First-principles data

DFT-r2SCAN predicts that AgLiSe in No. 216 has a volume of the unit cell of 241.3 Å³ and a number of formula units Z of 4.
r2SCAN+rVV10 gives B₂FeLaPt in No. 22 a volume of the unit cell of 290.9 Å³, a number of formula units Z of 4 and a volume per atom of 14.55 Å³.
DFT-r2SCAN gives C₂NiPa in No. 129 a volume of the unit cell of 92.88 Å³, a number of atoms in the cell of 8 and a volume per atom of 11.61 Å³.
DFT-r2SCAN gives BeHPO₄·H₂O in No. 9 a volume of the unit cell of 362.0 Å³ and a number of atoms in the cell of 40.